DFT results

SnCdAg2S4 [Pmn21, No. 31]; r2SCAN+rVV10; isochoric heat capacity (50 K) 76.0 J/(mol K); isochoric heat capacity (100 K) 124.0 J/(mol K); isochoric heat capacity (200 K) 169.6 J/(mol K); isochoric heat capacity (298 K) 184.8 J/(mol K); isochoric heat capacity (600 K) 196.0 J/(mol K); isochoric heat capacity (1000 K) 198.4 J/(mol K)
alpha-mercury(II) iodide (HgI2); r2SCAN+rVV10; isochoric heat capacity (50 K) 52.2 J/(mol K); isochoric heat capacity (100 K) 66.9 J/(mol K); isochoric heat capacity (200 K) 72.6 J/(mol K); isochoric heat capacity (298 K) 73.8 J/(mol K); isochoric heat capacity (600 K) 74.7 J/(mol K); isochoric heat capacity (1000 K) 74.7 J/(mol K); vs experiment: heat capacity 78.28 J/(mol K) (298 K)
MnZnCa3O6 [R-3c, No. 167]; r2SCAN+U; isochoric heat capacity (50 K) 24 J/(mol K); isochoric heat capacity (100 K) 88 J/(mol K); isochoric heat capacity (200 K) 177 J/(mol K); isochoric heat capacity (298 K) 219 J/(mol K); isochoric heat capacity (600 K) 258 J/(mol K); isochoric heat capacity (1000 K) 268 J/(mol K)
AuNa2Sb [Cmcm, No. 63]; r2SCAN+rVV10; isochoric heat capacity (50 K) 49.2 J/(mol K); isochoric heat capacity (100 K) 79.2 J/(mol K); isochoric heat capacity (200 K) 93.6 J/(mol K); isochoric heat capacity (298 K) 96.8 J/(mol K); isochoric heat capacity (600 K) 99.2 J/(mol K); isochoric heat capacity (1000 K) 99.6 J/(mol K)